Simulation summary

r²SCAN gives a neutral vacant Nb site (VNb) in GaNb4C2P (P-6m2) (2g site at (0, 0, 0.36), under Nb-rich conditions) an energy of formation of 3.45 eV. r²SCAN predicts that a neutral Hf vacancy (5-fold site) in Hf2BN (Cmcm) (32-atom cell, from the pure elements) has an energy of formation of 2.23 eV. HSE gives a neutral vacant N site (VN) (next to 3 Ge and 1 Si) in HfGe3Si2N8 (R3m) (vs. pure elements, 28 atoms/cell) (remark: doubtful: it includes the strain energy of another functional's geometry) an energy of formation of 3.98 eV. r2SCAN+rVV10 gives a neutral Se vacancy in Cd2SeS (I-42d) (Se-rich) an energy of formation of 3.01 eV. r2SCAN+rVV10 gives a neutral S vacancy in Sr3Sn5S12 (Ia-3d) (S-rich) an energy of formation of 0.98 eV. HSE predicts that a neutral vacant Sn site (VSn) (site 1 of 3) in Sn3Ge13 (Cm) (Sn-rich limit, 48-atom supercell) (remark: doubtful: it includes the strain energy of another functional's geometry) has an energy of formation of 0.19 eV. r²SCAN gives a neutral vacant Ba site (VBa) in Ti2Ba3O7 (Fmm2) (8c site (0, 0.18, 0.0), under Ba-rich conditions) an energy of formation of 8.68 eV. r²SCAN gives a neutral vacant Se site (VSe) in stannite-type CZGeSe (at the Se-rich extreme) an energy of formation of 2.20 eV. HSE gives a neutral Sn antisite on the In site (SnIn) in SnNiIn (F-43m) (vs. pure elements, 24 atoms/cell) (remark: doubtful: it includes the strain energy of another functional's geometry) an energy of formation of 0.12 eV. DFT-LDA gives a neutral vacant Ge site (VGe) in Cu7Ge (Fm-3m) (Ge-rich limit, 32-atom supercell) (remark: doubtful: it includes the strain energy of another functional's geometry) an energy of formation of 1.77 eV. DFT-LDA gives a neutral vacant S site (VS) in strontium disulfide (C2/c) (Sr-rich limit, 24-atom supercell) (remark: doubtful: it includes the strain energy of another functional's geometry) an energy of formation of -1.13 eV. GGA-PBEsol gives a neutral H interstitial in InSb2O4Br (P4/mmm) (32-atom cell, from the pure elements) an energy of formation of 1.44 eV. GGA-PBEsol gives a neutral O interstitial (O_i) in Au6SrBa2 (P-31m) (vs. pure elements, 27 atoms/cell) an energy of formation of -2.08 eV. GGA-PBEsol gives a neutral vacant O site (VO) (site 4 of 4) in Ta2ZrMgO8 (P2) (vs. pure elements, 24 atoms/cell) an energy of formation of 6.03 eV. r²SCAN predicts that a neutral vacant Er site (VEr) in SnPdEr (P-62m) (at the Er-rich extreme) has an energy of formation of 3.49 eV. r²SCAN predicts that a neutral Rh antisite on the W site (RhW) in Co4Rh2MoW (Amm2) (vs. pure elements, 32 atoms/cell) has an energy of formation of 0.60 eV.